1. C₁₅H₁₀O₆Zn (space group P2/c, no. 13): r²SCAN+rVV10 unit cell volume 614.4 Å³, number of atoms in the cell 64, volume per atom 9.600 Å³
2. HfSTe (space group R3̄m, no. 166): r²SCAN+D3(BJ) cell volume (hexagonal axes, 18 atoms) 481.5 Å³, volume per atom 26.75 Å³
3. HgTeSe2 (space group C2/m): rVV10 unit-cell volume 230.1 Å³, number of atoms in the cell 8
4. LaI3 (space group Fm-3m): r2SCAN meta-GGA cell volume 558.8 Å³, number of atoms in the cell 16, volume per atom 34.93 Å³
5. AuPdSn₂ (space group P3̄m1, no. 164): vdW-DF-cx unit cell volume 86.35 Å³, number of formula units Z 1
6. Na₆Ag₇ (space group R3̄m, no. 166): r2SCAN meta-GGA volume of the unit cell (hexagonal axes, 39 atoms) 855.7 Å³
7. Cs₂Li₂SSe (space group P4mm, no. 99): r2SCAN meta-GGA cell volume V 165.5 Å³, number of formula units Z 1, volume per atom 27.58 Å³
8. AuGaO2 (space group R-3m): r²SCAN+rVV10 unit-cell volume (hexagonal axes, 12 atoms) 142.8 Å³, volume per atom 11.90 Å³
9. Sr₂Ti₂Sb₂OF₂ (space group I4/mmm, no. 139): r²SCAN+SOC cell volume V 353.8 Å³, number of atoms in the cell 18
10. ordered Sn₀.₅Si₀.₅C (space group P3m1, no. 156): PET-OMAD-S (machine-learned potential) unit cell volume (8 atoms) 104.6 Å³
11. zinc-blende hafnium(IV) carbide (space group F4̄3m, no. 216): PET-OMat-S (machine-learned potential) cell volume V 127.7 Å³, number of atoms in the cell 8
12. TaNb5N6 (space group C2/m): DFT (PBE) unit cell volume (Z = 2) 261.6 Å³
13. indium mononitride (space group P6₃/mmc, no. 194): r2SCAN meta-GGA unit-cell volume (Z = 2) 59.20 Å³
14. niobium(II) sulfide (space group P6̄m2, no. 187): DFT-LDA unit cell volume (Z = 1) 29.69 Å³
15. La₅Pd₂Pt₅ (space group C2/m, no. 12): r2SCAN meta-GGA volume of the conventional unit cell 573.6 Å³, number of atoms in the cell 24
16. Fe3MoO6 (space group Ia-3): r²SCAN+U unit cell volume (80 atoms) 905.6 Å³
17. SrRhCuSb₂ (space group P4/nmm, no. 129): r2SCAN meta-GGA unit cell volume (Z = 2) 223.7 Å³
18. SiGe₁₁ (space group P3m1, no. 156): Tersoff (force field) cell volume 268.7 Å³, number of formula units Z 1
19. Sc₃Fe₂₀B₆ (space group Fm3̄m, no. 225): DFT (PBE) conventional cell volume 1257 Å³, number of formula units Z 4, volume per atom 10.84 Å³
20. CaCrMoO₆ (space group P312, no. 149): DFT (PBEsol) unit cell volume 109.4 Å³, number of formula units Z 1, volume per atom 12.15 Å³
21. C₃HS₅Cl (space group P1, no. 1): r2SCAN meta-GGA volume of the conventional unit cell 196.9 Å³, number of atoms in the cell 10, volume per atom 19.69 Å³
22. zinc monoselenide: PBE+D3(BJ) volume of the conventional unit cell 180.4 Å³, number of atoms in the cell 8
23. Nb2S3Se (space group Pm): r²SCAN+rVV10 cell volume 121.9 Å³, number of formula units Z 1
24. Ba₂GaSn (space group P2₁/m, no. 11): r2SCAN meta-GGA volume of the conventional unit cell 304.3 Å³, number of formula units Z 2
25. Na2MnRuO4 (space group P2/m): r²SCAN+U volume of the conventional unit cell (Z = 1) 88.64 Å³
26. Hg₃ZnSe₂S₂ (space group Pm, no. 6): DFT (PBEsol) unit cell volume 204.1 Å³, number of formula units Z 1
27. Co₂NiPt (space group I4̄, no. 82): r2SCAN meta-GGA volume of the unit cell (32 atoms) 384.3 Å³
28. Co2Al5 (space group P63/mmc): PBE0 volume of the unit cell (Z = 4) 374.1 Å³, volume per atom 13.36 Å³
29. rhombohedral perovskite cesium triiodogermanate: r²SCAN0 volume of the unit cell (hexagonal axes, 15 atoms) 670.2 Å³
30. Li₂LaAlTe₄ (space group P2/m, no. 10): PET-MAD-S 1.6 (machine-learned potential) cell volume V 226.6 Å³, number of atoms in the cell 8, volume per atom 28.32 Å³
31. Co₅Ag₆Cu (space group P3m1, no. 156): EAM (force field) cell volume V (Z = 1) 172.5 Å³
32. HoNiP₂ (space group I4̄m2, no. 119): r2SCAN meta-GGA unit cell volume (Z = 2) 130.6 Å³